| formula | space group | case | theory | remark | result |
|---|---|---|---|---|---|
| ZrNBr | Pmmn | - | r2SCAN+rVV10 | - | heat capacity Cv at 50 K 17.7 J/(mol K); heat capacity Cv at 100 K 34.5 J/(mol K); heat capacity Cv at 200 K 52.5 J/(mol K); heat capacity Cv at 298 K 61.5 J/(mol K); heat capacity Cv at 600 K 70.8 J/(mol K); heat capacity Cv at 1000 K 73.2 J/(mol K) |
| AgAuCl4 | C2/c | - | r2SCAN+rVV10 | - | S_vib(50 K) 52.8 J/(mol K); S_vib(100 K) 108.6 J/(mol K); S_vib(200 K) 189.6 J/(mol K); S_vib(298 K) 244.2 J/(mol K); S_vib(600 K) 345.0 J/(mol K); S_vib(1000 K) 420.6 J/(mol K) |
| SiSeS | P2_1/c | - | r2SCAN+rVV10, quasi-harmonic to first order, at constant pressure, with the electrons' part, if any | - | CP (r²SCAN, T = 300 K) 63.9 J/(mol K) |
| CePa3Se8 | R-3m | - | r2SCAN+rVV10 | - | convex hull distance ΔE_hull 46 meV per atom; E_coh 5.56 eV/atom; Fermi-level density of states 0.46 per eV per atom; bare Sommerfeld coefficient 13.0 mJ/(mol K²); D_calc 7.53 g cm⁻³; formation energy with SOC -1.674 eV/atom |
| Sr2Pt4SnBi3 | P-4m2 | - | r2SCAN+rVV10 | - | convex hull distance ΔE_hull 66 meV per atom; E_coh 4.59 eV/atom; Fermi-level density of states 0.55 per eV per atom; bare Sommerfeld coefficient 13.0 mJ/(mol K²); D_calc 11.44 g cm⁻³; formation energy with SOC -0.558 eV/atom |
| NiSeO2 | Pm | - | r2SCAN+U | - | convex hull distance ΔE_hull 328 meV per atom; Fermi-level density of states 0.10 per eV per atom; bare Sommerfeld coefficient 0.96 mJ/(mol K²); D_calc 5.27 g cm⁻³ |
| La4Ag3Zn | Pmm2 | - | DFT (r2SCAN) | - | convex hull distance ΔE_hull 22 meV per atom; E_coh 3.49 eV/atom; Fermi-level density of states 0.93 per eV per atom; bare Sommerfeld coefficient 17.44 mJ/(mol K²); D_calc 6.91 g cm⁻³ |
| TiMnRhGe | F-43m | - | DFT (r2SCAN) | - | heat capacity Cv at 50 K 12.8 J/(mol K); heat capacity Cv at 100 K 48.0 J/(mol K); heat capacity Cv at 200 K 80.8 J/(mol K); heat capacity Cv at 298 K 90.4 J/(mol K); heat capacity Cv at 600 K 97.2 J/(mol K); heat capacity Cv at 1000 K 98.8 J/(mol K) |
| Pt2CuSn4 | R-3m | - | DFT (r2SCAN) | - | convex hull distance ΔE_hull 12 meV per atom; E_coh 4.41 eV/atom; Fermi-level density of states 0.34 per eV per atom; bare Sommerfeld coefficient 5.60 mJ/(mol K²); D_calc 10.55 g cm⁻³; formation energy with SOC -0.348 eV/atom |
| Cu2SnTaTe5 | P2 | - | PET-MAD, harmonic, on a structure that the potential relaxed and DFT didn't | - | edge ratio ν_high/ν_low of the lowest-lying vibrational band gap predicted by an ML potential (1 for a gapless spectrum) 1.04; zero-point energy from a machine-learned potential 20.4 meV per atom; harmonic lattice entropy at 298 K from ML force field phonons 401.4 J/(mol K) |
| ordered ZrPdCuGa0.5Al0.5 | P-4m2 | - | DFT (r2SCAN) | - | convex hull distance ΔE_hull 54 meV per atom; E_coh 4.81 eV/atom; Fermi-level density of states 0.35 per eV per atom; bare Sommerfeld coefficient 3.32 mJ/(mol K²); D_calc 8.16 g cm⁻³ |
| Cr5Te6 | P-31c | - | DFT (r2SCAN) | - | convex hull distance ΔE_hull 3 meV per atom; E_coh 3.26 eV/atom; Fermi-level density of states 0.39 per eV per atom; bare Sommerfeld coefficient 10.0 mJ/(mol K²); D_calc 6.28 g cm⁻³; formation energy with SOC -0.430 eV/atom |
| Ni5Ge | Cmmm | - | DFT (r2SCAN) | - | convex hull distance ΔE_hull 35 meV per atom; E_coh 4.65 eV/atom; Fermi-level density of states 0.83 per eV per atom; bare Sommerfeld coefficient 11.70 mJ/(mol K²); D_calc 9.31 g cm⁻³ |
| Nb4WMn5 | P4/mmm | - | DFT (r2SCAN) | - | E_coh 4.91 eV/atom; Fermi-level density of states 0.37 per eV per atom; bare Sommerfeld coefficient 8.8 mJ/(mol K²); D_calc 9.85 g cm⁻³; formation energy with SOC 0.075 eV/atom |
| Y2Sb | P4/nmm | - | r2SCAN+rVV10 | - | convex hull distance ΔE_hull 6 meV per atom; E_coh 4.81 eV/atom; Fermi-level density of states 0.62 per eV per atom; bare Sommerfeld coefficient 4.35 mJ/(mol K²); D_calc 5.91 g cm⁻³; formation energy with SOC -0.987 eV/atom |
| Cu6InO8Cl | Fm-3m | - | DFT (r2SCAN) | - | convex hull distance ΔE_hull 0.0 meV per atom; E_coh 4.08 eV/atom; Fermi-level density of states 0.14 per eV per atom; bare Sommerfeld coefficient 5.1 mJ/(mol K²); D_calc 5.81 g cm⁻³ |
| Ir3Co4Rh | P4mm | - | PBEsol+DMFT | - | electronic specific heat coefficient 109.52 mJ/(mol K²) |
| Pd2MnSn | Fm-3m | - | DFT (r2SCAN) | - | isobaric heat capacity at 300 K 101.6 J/(mol K); specific heat capacity at 300 K 0.262 kJ/(kg K); electronic contribution to the heat capacity 1.2 J/(mol K) |
| Mg7Ag2In | P3m1 | - | DFT (r2SCAN) | - | convex hull distance ΔE_hull 79 meV per atom; E_coh 2.07 eV/atom; Fermi-level density of states 0.35 per eV per atom; bare Sommerfeld coefficient 8.4 mJ/(mol K²); D_calc 3.71 g cm⁻³ |
| LaNi2Si | R-3m | - | DFT (r2SCAN) | - | S_vib(50 K) 14.0 J/(mol K); S_vib(100 K) 44.8 J/(mol K); S_vib(200 K) 95.6 J/(mol K); S_vib(298 K) 131.2 J/(mol K); S_vib(600 K) 198.0 J/(mol K); S_vib(1000 K) 248.4 J/(mol K) |
| Mg2Pd4Al3 | C2/m | - | DFT (r2SCAN) | - | convex hull distance ΔE_hull 59 meV per atom; E_coh 4.15 eV/atom; Fermi-level density of states 0.32 per eV per atom; bare Sommerfeld coefficient 6.93 mJ/(mol K²); D_calc 6.60 g cm⁻³ |
| MgMn2S4 | P2/m | - | DFT (r2SCAN) | - | S_vib(50 K) 18.9 J/(mol K); S_vib(100 K) 59.5 J/(mol K); S_vib(200 K) 138.6 J/(mol K); S_vib(298 K) 198.1 J/(mol K); S_vib(600 K) 312.9 J/(mol K); S_vib(1000 K) 401.1 J/(mol K) |
| CaCrP2O7 | P2_1/c | element: Ca | a learned potential, harmonic, at constant volume, on a structure that the potential relaxed and DFT didn't | - | constant-volume heat capacity CV at 298 K (MLIP, harmonic approximation) 178 J/(mol K) |
| CaPt2Ga2 | I4/mmm | - | DFT (r2SCAN) | - | convex hull distance ΔE_hull 66 meV per atom; E_coh 4.71 eV/atom; Fermi-level density of states 0.33 per eV per atom; bare Sommerfeld coefficient 3.90 mJ/(mol K²); D_calc 10.3 g cm⁻³; formation energy with SOC -0.869 eV/atom |
| chromium titanium aluminium carbide (TiCr2AlC2) | P6_3/mmc | at 20 GPa | PBEsol+DMFT | - | electronic specific heat coefficient 12.372 mJ/(mol K²) |
| Y3Zn3Ga | Imm2 | - | DFT (r2SCAN) | - | convex hull distance ΔE_hull 52 meV per atom; E_coh 3.27 eV/atom; Fermi-level density of states 0.75 per eV per atom; bare Sommerfeld coefficient 12.39 mJ/(mol K²); D_calc 5.72 g cm⁻³ |
| In2SnTe | I-42d | - | r2SCAN, harmonic | - | r2SCAN first phonon gap ω_top/ω_bottom (no gap = 1) 1.07; DFT-r2SCAN zero point energy 19.6 meV per atom; harmonic vibrational entropy at 298 K from r2SCAN 186.0 J/(mol K) |
| TiAu4 | I4/m | - | PBEsol+DMFT | - | electronic specific heat coefficient 8.510 mJ/(mol K²) |
| NiIn2O5 | C2/m | - | PET-MAD, harmonic, on a structure that the potential relaxed and DFT didn't | - | edge ratio ν_high/ν_low of the lowest-lying vibrational band gap predicted by an ML potential (1 for a gapless spectrum) 1; zero-point energy from a machine-learned potential 70.3 meV per atom; harmonic lattice entropy at 298 K from ML force field phonons 140.8 J/(mol K) |
| amorphous Si52B25Zr23 oxide | - | - | r2SCAN+rVV10 | a learned potential made the glass | phonon contribution to the entropy at 300 K 1.84 k_B per atom; zero-point energy (ZPE) 101 meV per atom |
| TiCu2P | I41/amd | - | DFT (r2SCAN) | - | heat capacity Cv at 50 K 15.6 J/(mol K); heat capacity Cv at 100 K 49.2 J/(mol K); heat capacity Cv at 200 K 80.4 J/(mol K); heat capacity Cv at 298 K 90.0 J/(mol K); heat capacity Cv at 600 K 97.2 J/(mol K); heat capacity Cv at 1000 K 98.8 J/(mol K) |
| MoGe2C3 | P3m1 | - | PBEsol+DMFT | - | electronic specific heat coefficient 3.174 mJ/(mol K²) |